PBEsol predicts that a slab cut parallel to the (100) plane of Ru4Ir4Co (about 8 Å thick (on the ordered crystal's own axes), with Cu for the outermost Ir) has an average nearest-neighbour interatomic distance of 2.535 angstrom, a geometric thickness (center to center of the outermost atoms) of 6.465 angstrom and a substituent–host nearest-neighbor distance in the film of 2.520 angstrom.
PBEsol gives a Pt5Ni7(0 0 1) slab [C2/m, no. 12] (16.4 Å film) an average nearest-neighbour interatomic distance of 2.518 angstrom, an extent of the slab's atomic coordinates along the surface normal of 14.81 angstrom and a minimum distance between any two atoms of 2.458 angstrom.